Computed values

Formula & Symmetry & Method & Bulk modulus [GPa] \\
\hline
ordered Mg0.5Hg0.5Te & I-42d, no. 122 & r2SCAN+rVV10 & 40 \\